As3 B2 K6 P1 [P1, No. 1] by MACE-MPA-0 (machine-learned potential) -> formation energy from the elements -0.37 eV/atom
Bi1 Cd1 Mg14 [P-6m2, No. 187] by r2SCAN meta-GGA -> magnetization M 0.00 Bohr magnetons per atom